Crystal & Space group & Method & Result \\
\hline
W₂V₃O₁₂ & #60 & r²SCAN+U & unit cell volume 1085 Å³; number of formula units Z 4 \\
V2Cr4Ge3C3 & C2/c & r²SCAN & unit cell volume (48 atoms) 551.5 Å³ \\
Fe₅O₄H₄F₆ & #2 & r²SCAN+U & unit cell volume 193.8 Å³; number of formula units Z 1 \\
CdPt₂Fe & #123 & N12 & unit cell volume 60.64 Å³; number of formula units Z 1 \\
HfTiGe2Si2 & C2 & PBEsol & unit cell volume 188.2 Å³; number of formula units Z 2 \\
C15 Al₂Ca & - & r²SCAN & unit cell volume (Z = 8) 508.6 Å³; volume per atom 21.19 Å³ \\
Ru7Ge3Si & P-6m2 & MACE-MPA-0 (machine-learned potential) & unit cell volume (11 atoms) 161.8 Å³ \\
PtTi2Te4 & P3 & r²SCAN+rVV10 & unit cell volume 1544 Å³; number of formula units Z 8 \\
Zr₅Si & #155 & r²SCAN & unit cell volume (hexagonal axes) 385.4 Å³; number of formula units Z 3 \\
Zn2STe & P3m1 & PBEsol & unit cell volume 93.72 Å³; number of formula units Z 1 \\
Sn₃Pd₂Ba₃ & #63 & r²SCAN & unit cell volume 1001 Å³; number of formula units Z 4 \\
ZnNi₃Hf₄ & #123 & r²SCAN+rVV10 & unit cell volume 128.6 Å³; number of atoms in the cell 8; volume per atom 16.07 Å³ \\
Sn₃ZnCs₂Se₈ & #19 & rVV10 & unit cell volume (56 atoms) 1857 Å³ \\
GaScCu₂O₄ & #164 & MACE-MPA-0 (machine-learned potential) & unit cell volume (Z = 1) 99.35 Å³ \\
InZn₂AgTe₄ & #121 & HSE06 & unit cell volume 504.0 Å³; number of atoms in the cell 16; volume per atom 31.50 Å³ \\
Pd₁₃Se₂ & #2 & r²SCAN & unit cell volume (Z = 1) 231.8 Å³ \\
AgRbSiP₂ & #69 & r²SCAN & unit cell volume (40 atoms) 1112 Å³; volume per atom 27.81 Å³ \\
InV₃ & #223 & PBEsol & unit cell volume 118.0 Å³; number of formula units Z 2 \\
Ge4Si & I-4m2 & PET-OMat-S (machine-learned potential) & unit cell volume (20 atoms) 462.0 Å³ \\
U₈C₇As₄ & #10 & r²SCAN & unit cell volume (Z = 1) 342.9 Å³ \\
CaScTiPt2 & I-4m2 & PET-OMAD-S (machine-learned potential) & unit cell volume (Z = 2) 207.3 Å³ \\
Pd₂CaSi₂ & #139 & r²SCAN & unit cell volume (10 atoms) 173.6 Å³ \\
Ag₂Mg₃Te₄ & #215 & LAK & unit cell volume (Z = 1) 293.0 Å³; volume per atom 32.55 Å³ \\
Fe₆Li₃Ge₄ & #191 & r²SCAN & unit cell volume (13 atoms) 189.8 Å³ \\